At the SevenNet-l3i5 (machine-learned potential) level, PdAl2F6 (Fm-3m) shows a conventional cell volume of 446.1 Å³ and a number of formula units Z of 4.

According to r2SCANh, Mg2VO4 (I4_1/amd, #141) has a conventional cell volume of 285.9 Å³ and a number of formula units Z of 4.

According to HSE06, BeP2 (P21/c) has a conventional cell volume (24 atoms) of 387.1 Å³ and a volume per atom of 16.13 Å³.

According to LDA, MoSiC2 (P6_3mc, #186) has a conventional cell volume of 90.21 Å³, a number of formula units Z of 2 and a volume per atom of 11.28 Å³.

At the r2SCAN level, Lu2Sc4TaO12 (P1, #1) shows a conventional cell volume (19 atoms) of 224.9 Å³.

At the r2SCAN+rVV10 level, V3Ru4Ni (I4/mmm, #139) shows a conventional cell volume (16 atoms) of 207.0 Å³.

According to r2SCAN, Cs2TeO3 (P321, #150) has a conventional cell volume of 319.4 Å³ and a number of formula units Z of 2.

At the r2SCAN level, KCd2As2 (I4/mmm, #139) shows a conventional cell volume (10 atoms) of 256.0 Å³ and a volume per atom of 25.60 Å³.

At the PBEsol level, CdHgZn4Se2Te4 (P2, #3) shows a conventional cell volume (Z = 1) of 301.4 Å³.

At the r2SCAN level, Mg2In2S5 (P-3m1, #164) shows a conventional cell volume (Z = 1) of 204.7 Å³ and a volume per atom of 22.74 Å³.

According to TM, TaPt2 (Immm) has a conventional cell volume of 93.70 Å³, a number of atoms in the cell of 6 and a volume per atom of 15.62 Å³.

According to r2SCAN, LaIrSi-type BaPtAs has a conventional cell volume (12 atoms) of 309.4 Å³.

At the r2SCAN level, ZrTaAu (P4/nmm, #129) shows a conventional cell volume (Z = 2) of 115.2 Å³ and a volume per atom of 19.21 Å³.

According to PBEsol, SrPd3Ge (Imma, #74) has a conventional cell volume of 406.6 Å³, a number of formula units Z of 4 and a volume per atom of 20.33 Å³.

At the PBEsol level, SbAs3Ag4Se8 (R-3m) shows a conventional cell volume (hexagonal axes) of 1014 Å³ and a number of atoms in the cell of 48.

At the LDA level, Na2O (Pn-3m, #224) shows a conventional cell volume of 118.3 Å³ and a number of atoms in the cell of 6.